ordered Mg0.4Hg0.2Zn0.4O [#160]
functional: HSE
formation energy: -1.67 eV/atom

Mg3YCu4 [P4/mmm]
functional: HSE
remark: doubtful: it includes the strain energy of another functional's geometry
formation energy: -0.11 eV/atom

ordered Hg0.5Cd0.5SiAs2 [#82]
functional: HSEsol
formation energy: -0.14 eV/atom

AgPdBa [#187]
functional: r²SCAN
formation energy: -0.41 eV/atom

Ru3Ca2O8 [#12]
functional: r²SCAN
formation energy: -1.84 eV/atom

GaNiHf [#190]
functional: r²SCAN
formation energy: -0.67 eV/atom

CrOCl [#59]
functional: PBE0
formation energy: -1.95 eV/atom
experimental value: formation enthalpy -566.47 kJ/mol, or -1.957 eV/atom (298 K)

BaIn3Ga [I4mm]
functional: r²SCAN
formation energy: -0.50 eV/atom

HfRaF6 [#166]
functional: r²SCAN
formation energy: -4.14 eV/atom

Sn2MnZr6 [#189]
functional: r²SCAN
formation energy: -0.38 eV/atom

Fr2PaAt6 [Fm-3m]
functional: r2SCAN+rVV10
formation energy: -1.25 eV/atom

In3Cu8Sc [#160]
functional: r²SCAN
formation energy: -0.17 eV/atom

Hg2Ag5CuPd8 [#12]
functional: r²SCAN
formation energy: -0.10 eV/atom

AlGa2NSb2 [#119]
functional: OFR2
formation energy: 0.41 eV/atom

Na4OCl2 [I4/mmm]
functional: LDA
formation energy: -1.83 eV/atom

ordered Al1.5In0.5S3 [#8]
functional: PET-OMat-S+D3(BJ) (machine-learned potential)
formation energy: -0.98 eV/atom